Calculated properties

Mg2 N4 Ti5 [P3̄m1, trigonal], (0001) face / the study of adsorption in HSE06+D4 (starting from r2SCAN's structures) / Cl adsorption energy (HSE06+D4): -1.94 eV / E_ads of OH (HSE06+D4): -1.59 eV / E_ads(Cl) − E_ads(OH) (HSE06+D4): -0.35 eV